Simulation summary

When C12H8CdN2O4S in P-421m is calculated with r2SCAN meta-GGA (remark: signs depend on the cell's orientation), the SHG tensor component d14 is -0.04 pm/V.
When sulvanite copper niobium sulfide in P-43m is calculated with r2SCAN meta-GGA (remark: signs depend on the cell's orientation), the SHG tensor component d14 is -7.65 pm/V.
When ZnGaPS in R3m is calculated with r2SCAN meta-GGA (remark: signs depend on the cell's orientation), the SHG tensor component d33 is 28.2 pm/V, the SHG tensor component d22 is -18.4 pm/V and the SHG tensor component d31 is -12.5 pm/V.
When Ca2 Ge1 N4 Sn1 in Pmn21 is calculated with r2SCAN meta-GGA (remark: signs depend on the cell's orientation), the SHG tensor component d32 is 2.24 pm/V, the SHG tensor component d31 is -0.81 pm/V and the SHG tensor component d33 is -0.70 pm/V.
We ran r2SCAN meta-GGA on B2 Ba3 O12 Ti3 in P-62m (remark: signs depend on the cell's orientation) and found that its SHG tensor component d11 is -2.12 pm/V.
When Ru1 Te1 Zr1 in F-43m is calculated with r2SCAN meta-GGA (remark: signs depend on the cell's orientation), the SHG tensor component d14 is -47.9 pm/V.
When Al3 Ca1 O7 Y1 in Cmm2 is calculated with r2SCAN meta-GGA (remark: signs depend on the cell's orientation), the SHG tensor component d32 is 0.32 pm/V, the SHG tensor component d31 is -0.23 pm/V and the SHG tensor component d33 is -0.08 pm/V.
We ran r2SCAN meta-GGA on BaCaZnAs2 in Cmc21 (remark: signs depend on the cell's orientation) and found that its SHG tensor component d33 is -9.15 pm/V, its SHG tensor component d32 is -3.92 pm/V and its SHG tensor component d31 is 2.73 pm/V.